{"formula": "In8CoSc2", "sg": "P4/mmm, No. 123", "xc": "MACE-MPA-0 (machine-learned potential)", "Voigt–Reuss–Hill shear modulus [GPa]": 28.30, "isotropic Young's modulus in the Voigt–Reuss–Hill (VRH) scheme [GPa]": 74.13, "C11 [GPa]": 103.5, "C12 [GPa]": 46.53, "C13 [GPa]": 47.44, "C33 [GPa]": 95.52}
{"formula": "AlMg2", "sg": "Pnma, No. 62", "xc": "EAM (force field)", "remark": "doubtful: it relaxed to a cell whose proportions differ from the given one's by over 8%", "Voigt–Reuss–Hill shear modulus [GPa]": 21.68, "isotropic Young's modulus in the Voigt–Reuss–Hill (VRH) scheme [GPa]": 54.73, "total energy with respect to the C2/c structure [meV per atom]": 8.55, "ν_VRH": 0.262, "vL (polycrystal) [km/s]": 5.861, "speed of sound (shear waves, polycrystal) [km/s]": 3.327}
{"formula": "Ru2NiCu5", "sg": "P3m1", "xc": "PET-OMat-S (machine-learned potential)", "Voigt–Reuss–Hill shear modulus [GPa]": 69.55, "isotropic Young's modulus in the Voigt–Reuss–Hill (VRH) scheme [GPa]": 184.3, "C11 [GPa]": 293.5, "C12 [GPa]": 144.7, "C13 [GPa]": 105.2, "C33 [GPa]": 285.2}
{"formula": "Sn5Ge2Si3", "sg": "Imm2, No. 44", "xc": "MACE-MPA-0 (machine-learned potential)", "Voigt–Reuss–Hill shear modulus [GPa]": 17.79, "isotropic Young's modulus in the Voigt–Reuss–Hill (VRH) scheme [GPa]": 48.18, "ν_VRH": 0.354, "estimated Vickers hardness (empirical correlation) [GPa]": 2.687, "vL (polycrystal) [km/s]": 4.007, "speed of sound (shear waves, polycrystal) [km/s]": 1.905}
{"formula": "IrZrScMg", "sg": "F-43m, No. 216", "xc": "SevenNet-l3i5+D3(BJ) (machine-learned potential)", "Voigt–Reuss–Hill shear modulus [GPa]": 17.33, "isotropic Young's modulus in the Voigt–Reuss–Hill (VRH) scheme [GPa]": 49.56, "C11 [GPa]": 117.3, "C12 [GPa]": 116.9, "C44 [GPa]": 56.69, "ν_VRH": 0.429}
{"formula": "Au2MoTa", "sg": "Pmmm, No. 47", "xc": "MACE-MPA-0 (machine-learned potential)", "Voigt–Reuss–Hill shear modulus [GPa]": 65.40, "isotropic Young's modulus in the Voigt–Reuss–Hill (VRH) scheme [GPa]": 178.3, "ν_VRH": 0.363, "vL (polycrystal) [km/s]": 4.310, "speed of sound (shear waves, polycrystal) [km/s]": 1.997, "Debye characteristic temperature from elastic data [K]": 260.5}
{"formula": "CuAlSiTe4", "sg": "I-4", "xc": "DFT-r2SCAN", "Voigt–Reuss–Hill shear modulus [GPa]": 21.75, "isotropic Young's modulus in the Voigt–Reuss–Hill (VRH) scheme [GPa]": 54.26, "C11 [GPa]": 55.70, "C12 [GPa]": 18.18, "C13 [GPa]": 30.42}
{"formula": "GaCdAsSe", "sg": "R3m, No. 160", "xc": "DFT-PBEsol", "Voigt–Reuss–Hill shear modulus [GPa]": 26.86, "isotropic Young's modulus in the Voigt–Reuss–Hill (VRH) scheme [GPa]": 69.94, "C11 [GPa]": 96.24, "C12 [GPa]": 37.50, "C13 [GPa]": 36.51, "C33 [GPa]": 118.8}
{"formula": "SnCdSr", "sg": "P63mc, No. 186", "xc": "PET-OMat-S (machine-learned potential)", "Voigt–Reuss–Hill shear modulus [GPa]": 25.21, "isotropic Young's modulus in the Voigt–Reuss–Hill (VRH) scheme [GPa]": 61.68, "C11 [GPa]": 75.97, "C12 [GPa]": 30.36, "C13 [GPa]": 21.63, "C33 [GPa]": 47.16}
{"formula": "Ni4CoFe5", "sg": "Cmmm, No. 65", "xc": "EAM (force field)", "Voigt–Reuss–Hill shear modulus [GPa]": 49.48, "isotropic Young's modulus in the Voigt–Reuss–Hill (VRH) scheme [GPa]": 132.7, "ν_VRH": 0.341, "vL (polycrystal) [km/s]": 4.947, "speed of sound (shear waves, polycrystal) [km/s]": 2.429, "Debye characteristic temperature from elastic data [K]": 361.4}
{"formula": "Al3NO7", "sg": "R3m", "xc": "DFT-PBEsol", "Voigt–Reuss–Hill shear modulus [GPa]": 63.16, "isotropic Young's modulus in the Voigt–Reuss–Hill (VRH) scheme [GPa]": 162.9, "C11 [GPa]": 225.4, "C12 [GPa]": 106.2, "C13 [GPa]": 67.43}
{"formula": "HgZn2CdTe4", "sg": "I-4, No. 82", "xc": "SevenNet-l3i5 (machine-learned potential)", "Voigt–Reuss–Hill shear modulus [GPa]": 15.25, "isotropic Young's modulus in the Voigt–Reuss–Hill (VRH) scheme [GPa]": 40.45, "C11 [GPa]": 50.47, "C12 [GPa]": 32.96, "C13 [GPa]": 33.02, "C33 [GPa]": 49.90}
{"formula": "Al2Nb2Zr", "sg": "P4/mbm, No. 127", "xc": "MACE-MPA-0 (machine-learned potential)", "Voigt–Reuss–Hill shear modulus [GPa]": 74.37, "isotropic Young's modulus in the Voigt–Reuss–Hill (VRH) scheme [GPa]": 194.0, "C11 [GPa]": 265.8, "C12 [GPa]": 96.90, "C13 [GPa]": 140.0, "C33 [GPa]": 202.6}
{"formula": "TiNiCu2", "sg": "P4/nmm", "xc": "MACE-MPA-0 (machine-learned potential)", "Voigt–Reuss–Hill shear modulus [GPa]": 37.71, "isotropic Young's modulus in the Voigt–Reuss–Hill (VRH) scheme [GPa]": 104.1, "C11 [GPa]": 163.9, "C12 [GPa]": 154.8, "C13 [GPa]": 107.1, "C33 [GPa]": 241.2}
{"formula": "BiIn2LuTe4", "sg": "P2/m, No. 10", "case": "using the LaIn2BiTe4 cell parameters", "xc": "DFT-r2SCAN", "Voigt–Reuss–Hill shear modulus [GPa]": 17.03, "isotropic Young's modulus in the Voigt–Reuss–Hill (VRH) scheme [GPa]": 41.24, "ν_VRH": 0.211, "vL (polycrystal) [km/s]": 2.674, "speed of sound (shear waves, polycrystal) [km/s]": 1.618, "Debye characteristic temperature from elastic data [K]": 161.5}
{"formula": "Pt2BaAs", "sg": "I-42d, No. 122", "xc": "DFT-HSE06", "Voigt–Reuss–Hill shear modulus [GPa]": 18.82, "isotropic Young's modulus in the Voigt–Reuss–Hill (VRH) scheme [GPa]": 52.16, "C11 [GPa]": 110.5, "C12 [GPa]": 30.86, "C13 [GPa]": 62.02, "C33 [GPa]": 212.1}
{"formula": "HfTi3V8N4", "sg": "I4mm", "xc": "PET-OMat-S (machine-learned potential)", "Voigt–Reuss–Hill shear modulus [GPa]": 77.39, "isotropic Young's modulus in the Voigt–Reuss–Hill (VRH) scheme [GPa]": 205.3, "C11 [GPa]": 349.4, "C12 [GPa]": 123.3, "C13 [GPa]": 129.2, "C33 [GPa]": 310.1}
{"formula": "BiHfCa2O6", "sg": "P21/c, No. 14", "xc": "SevenNet-l3i5 (machine-learned potential)", "Voigt–Reuss–Hill shear modulus [GPa]": 66.81, "isotropic Young's modulus in the Voigt–Reuss–Hill (VRH) scheme [GPa]": 171.9, "highest Γ-point phonon frequency of the simulation cell [cm^-1]": 689.0, "ν_VRH": 0.287, "vL (polycrystal) [km/s]": 5.755, "speed of sound (shear waves, polycrystal) [km/s]": 3.147}
{"formula": "C3H3BrN2O3", "sg": "P21/m, No. 11", "xc": "rVV10", "Voigt–Reuss–Hill shear modulus [GPa]": 6.78, "isotropic Young's modulus in the Voigt–Reuss–Hill (VRH) scheme [GPa]": 17.58, "ν_VRH": 0.296}
{"formula": "Cd4AsSe2I", "sg": "I-4", "xc": "PET-OMat-S (machine-learned potential)", "Voigt–Reuss–Hill shear modulus [GPa]": 12.82, "isotropic Young's modulus in the Voigt–Reuss–Hill (VRH) scheme [GPa]": 34.42, "C11 [GPa]": 46.80, "C12 [GPa]": 31.99, "C13 [GPa]": 30.58, "C33 [GPa]": 48.23}
{"formula": "VW7", "sg": "P4/mmm", "xc": "PET-OMat-S (machine-learned potential)", "Voigt–Reuss–Hill shear modulus [GPa]": 126.1, "isotropic Young's modulus in the Voigt–Reuss–Hill (VRH) scheme [GPa]": 329.2, "C11 [GPa]": 446.6, "C12 [GPa]": 209.3, "C13 [GPa]": 187.9, "C33 [GPa]": 471.0}
{"formula": "Cu4SrBaO4", "sg": "I-4m2, No. 119", "xc": "PET-OMAD-S (machine-learned potential)", "Voigt–Reuss–Hill shear modulus [GPa]": 24.39, "isotropic Young's modulus in the Voigt–Reuss–Hill (VRH) scheme [GPa]": 66.04, "highest Γ-point phonon frequency of the simulation cell [cm^-1]": 595.6, "alloy formation enthalpy from the I41/amd parent compounds BaCu2O2 and SrCu2O2 [meV per atom]": 7.522, "ν_VRH": 0.354, "vL (polycrystal) [km/s]": 4.270}
{"formula": "Mg6Ca2SrN6", "sg": "P-31m, No. 162", "xc": "PET-OMAD-S (machine-learned potential)", "Voigt–Reuss–Hill shear modulus [GPa]": 80.01, "isotropic Young's modulus in the Voigt–Reuss–Hill (VRH) scheme [GPa]": 191.9, "highest Γ-point phonon frequency of the simulation cell [cm^-1]": 536.9, "alloy formation enthalpy from the P-3m1 parent compounds SrMg2N2 and CaMg2N2 [meV per atom]": 7.930, "ν_VRH": 0.199, "vL (polycrystal) [km/s]": 8.070}
{"formula": "KLi2AsS4", "sg": "I-42m", "xc": "PET-MAD-S 1.6 (machine-learned potential)", "Voigt–Reuss–Hill shear modulus [GPa]": 17.52, "isotropic Young's modulus in the Voigt–Reuss–Hill (VRH) scheme [GPa]": 44.06, "C11 [GPa]": 59.67, "C12 [GPa]": 25.56, "C13 [GPa]": 19.24, "C33 [GPa]": 36.14}